[r2SCAN meta-GGA] Cs5Rb2Au5 (C2/m): formation energy from the elements = -0.26 eV/atom
[DFT-LDA] cubic Pb2ScNbO6 (Fm-3m) (remark: doubtful: it includes the strain energy of another functional's geometry): formation energy from the elements = -2.67 eV/atom
[r2SCAN meta-GGA] half-Heusler ZrNiSn: formation energy from the elements = -0.75 eV/atom
[rev-vdW-DF2] Ti3RuAl3Sn2 (P-62m): formation energy from the elements = -0.33 eV/atom
[r2SCAN meta-GGA] HfCo4Cu (F-43m): formation energy from the elements = -0.11 eV/atom
[r2SCAN meta-GGA] Ti2AlSn3 (Amm2): formation energy from the elements = -0.23 eV/atom
[r2SCAN meta-GGA] Y20Sn12C (P2/m): formation energy from the elements = -0.87 eV/atom
[DFT (PBEsol)] LiAgTa2Se6 (R3): formation energy from the elements = -0.57 eV/atom
[r2SCAN+rVV10] GaSi4As (P63mc): formation energy from the elements = -0.11 eV/atom
[r2SCAN meta-GGA] LiAgIn2S4 (I-42m): formation energy from the elements = -0.85 eV/atom
[rVV10] Nb3VO10 (Pm): formation energy from the elements = -2.68 eV/atom
[r2SCAN meta-GGA] ordered Cs0.25K0.25Rb0.5LiTe (I4mm): formation energy from the elements = -1.26 eV/atom
[r2SCAN+rVV10] LuCl3 (C2/m): formation energy from the elements = -2.62 eV/atom; vs measured: formation enthalpy = -227.8 kcal/mol (298 K, solution calorimetry)
[r2SCAN+rVV10] C11H12F3NO2 (P21): formation energy from the elements = -0.34 eV/atom
[PET-MAD-S 1.6 (machine-learned potential)] Ag2PbBr4 (C2/m): formation energy from the elements = -0.81 eV/atom
[r2SCAN meta-GGA] Ga2HfO3 (P21/c): formation energy from the elements = -2.39 eV/atom
[vdW-DF3-opt2] Hf3Si2 (P4/mbm): formation energy from the elements = -0.80 eV/atom
[r2SCAN meta-GGA] Ca3Ag4Al4 (I-43m): formation energy from the elements = -0.27 eV/atom
[r2SCAN+rVV10] C26H20CoN10S2 (C2/m): formation energy from the elements = 0.03 eV/atom
[DFT-LDA] Cs2Cd2BrCl5 (Cm) (remark: doubtful: it includes the strain energy of another functional's geometry): formation energy from the elements = -1.60 eV/atom
[r2SCAN meta-GGA] Y6Ni2Rh (Immm): formation energy from the elements = -0.36 eV/atom
[DFT (PBEsol)] Ta2Mo3IrAl2 (P4mm): formation energy from the elements = -0.22 eV/atom
[r2SCAN meta-GGA] LaPt3Sb (I4mm): formation energy from the elements = -0.88 eV/atom
[r2SCAN+rVV10] CsCu2I3 (Cmcm): formation energy from the elements = -0.73 eV/atom
[r2SCAN meta-GGA] Ba2PaO3N (Immm): formation energy from the elements = -2.92 eV/atom
[DFT (PBEsol)] TiPd2 (I4/mmm): formation energy from the elements = -0.64 eV/atom
[r2SCAN meta-GGA] LaIr3Cu2 (P6/mmm): formation energy from the elements = -0.37 eV/atom
[r2SCAN meta-GGA] Ca6Ni2Sn (Immm): formation energy from the elements = -0.25 eV/atom
[DFT-LDA] ScGe2BiTe5 (R3m): formation energy from the elements = -0.42 eV/atom
[r2SCAN+rVV10] YBi2SbTe6 (P21/m): formation energy from the elements = -0.52 eV/atom
[optB88-vdW] AgSn2P3 (Cc) (remark: doubtful: it includes the strain energy of another functional's geometry): formation energy from the elements = 0.03 eV/atom
[r2SCAN meta-GGA] RbCuO2 (Cmcm): formation energy from the elements = -1.14 eV/atom